{"formula": "HfEuLi₂F₈", "sg": "I-4", "xc": "harmonic phonons (r²SCAN, with PBEsol+U's Born charges)", "zero-point vibrational energy (ZPVE) from the r2SCAN meta-GGA [meV atom⁻¹]": 53.2, "highest phonon frequency calculated with r2SCAN [cm⁻¹]": 570, "min. cell-doubling phonon freq. (r2SCAN, imaginary as negative) [cm⁻¹]": 39, "upper edge divided by lower edge of the lowest-frequency gap in the r2SCAN phonon spectrum (set to 1 without a gap)": 1.02, "RMS displacement of Li along one axis at 0 K (r2SCAN) [Å]": 0.0839, "r2SCAN Li-projected mean phonon frequency ⟨ω⟩ [cm⁻¹]": 386}